First-principles data

## Ge5Nb3 (space group Immm, No. 71)
r²SCAN results
volume of the unit cell (Z = 2): 267.5 Å³
volume per atom: 16.72 Å³

## Sc2SeTe2 (space group Cc, No. 9)
PET-OMat-S (machine-learned potential) results
volume of the unit cell: 571.5 Å³
number of formula units Z: 4

## LaAu4In5 (space group C2/m)
r²SCAN results
volume of the unit cell (Z = 2): 495.6 Å³

## C4HfSiTa2 (space group P3m1, No. 156)
MACE-MPA-0 (machine-learned potential) results
volume of the unit cell (Z = 1): 109.5 Å³

## CrFe3Zr2 (space group R-3m, No. 166)
r²SCAN results
remark: not the ground state; doubtful
volume of the unit cell (hexagonal axes): 273.6 Å³
number of formula units Z: 3

## GeSi (space group P-6m2, No. 187)
HSE06 results
volume of the unit cell: 170.4 Å³
number of formula units Z: 4

## BeCd2Te3 (space group Cmc2_1, No. 36)
PET-MAD-S 1.6 (machine-learned potential) results
volume of the unit cell: 725.8 Å³
number of formula units Z: 4

## BiFSrZn (space group P4/nmm, No. 129)
SevenNet-0 (machine-learned potential) results
volume of the unit cell (Z = 2): 191.8 Å³

## GeLaPRh2 (space group P4/nmm, No. 129)
r²SCAN results
volume of the unit cell (10 atoms): 175.8 Å³

## Ni7O8 (space group Fm-3m, No. 225)
r2SCAN+U results
volume of the unit cell (60 atoms): 571.2 Å³

## potassium nickel trichloride (space group P6_3/mmc, No. 194)
r2SCAN+U+rVV10 results
volume of the unit cell (10 atoms): 232.6 Å³

## Dy2KRbS4 (space group C2/m, No. 12)
PET-OMat-S (machine-learned potential) results
volume of the unit cell: 431.5 Å³
number of formula units Z: 2
volume per atom: 26.97 Å³

## Al3As6GaIn2 (space group Cm, No. 8)
PET-MAD-S 1.6 (machine-learned potential) results
volume of the unit cell: 591.7 Å³
number of formula units Z: 2

## AlGa3In2N8Y2 (space group Pm, No. 6)
PET-MAD-S 1.6+D3(BJ) (machine-learned potential) results
volume of the unit cell: 220.5 Å³
number of formula units Z: 1

## GeY2 (space group Cmcm, No. 63)
r²SCAN results
volume of the unit cell (12 atoms): 319.1 Å³
volume per atom: 26.59 Å³

## Li2TlGaTe4 (space group I-4)
r²SCAN results
volume of the unit cell: 516.0 Å³
number of formula units Z: 2